Calculated properties

Formula & Space group & Method & Result \\
\hline
Sn4Hg2S3Te3 & Pm & DFT-PBEsol & unit cell volume 343.6 Å³; number of atoms in the cell 12 \\
InYS₃ & P2₁2₁2₁ & DFT-r2SCAN & unit cell volume 442.2 Å³; number of formula units Z 4 \\
LiZnAs (lithium zinc arsenide) & P4/nmm & DFT-r2SCAN & conventional cell volume (6 atoms) 104.1 Å³ \\
PtNi5 & Pmmm & MEAM (force field) & cell volume V 69.80 Å³; number of atoms in the cell 6 \\
PtLi₅ & P4/mmm & DFT-HSE06 & volume of the unit cell (Z = 1) 100.3 Å³ \\
Ga₆Ni₇Er₄ & Im-3m & DFT-PBE & cell volume 547.1 Å³; number of formula units Z 2 \\
MoTaKO₆ & Cmm2 & DFT (LDA) & volume of the conventional unit cell 466.6 Å³; number of atoms in the cell 36 \\
Mg₂Hg₂Se₃Te & P-4m2 & PET-MAD-S 1.6 (machine-learned potential) & conventional cell volume 235.1 Å³; number of formula units Z 1 \\